Simulation summary

[GGA-PBEsol] quartz-type BAsO4 [P3_121]: E_f = -1.72 eV/atom
[GGA-PBE] TlMnF4 [C2/c]: crystal density = 5.59 g/cm³, energy relative to competing phases = -31 meV atom⁻¹, atomisation energy per atom = 4.04 eV/atom